Simulation summary

At the r2SCAN+rVV10 level, RbC2N2I3 (Pmmn) shows a number of 5p electrons per iodine atom in filled states of 5.0 and a normalized first moment of the occupied I 5p projected density of states about the VBM of -1.56 eV. At the r2SCAN meta-GGA level, the lithium silver indium sulfide LiAgIn2S4 (I-4) shows a lowest optical phonon frequency at Γ (imaginary shown as negative) of 52.21 cm^-1. At the PBEsol+DMFT at 600 K with a fixed double counting, paramagnetic level, FePd2 (Pnma) (double counting: fixed, bands: pbesol, kelvin: 600) shows a paramagnetic DMFT band gap of 0.0 eV, a maximum persistent local magnetic moment along one axis in the paramagnetic state (DMFT) of 2.99 μB and a maximum instantaneous local moment along a single axis (DMFT) of 3.11 μB. At the r2SCAN with spin–orbit coupling level, the magnesium chromium titanium nitride Mg2CrTiN4 (P2/m) shows a magnetocrystalline anisotropy coefficient of 0.24 MJ/m³, a MCA energy of 0.11 meV per magnetic atom, a μ₀H_a of 2.0 T, a dimensionless magnetic hardness (κ) of 1.79, a BH_max limit of 19 kJ/m³ and a total spin magnetisation (μ₀M_spin) of 0.31 T.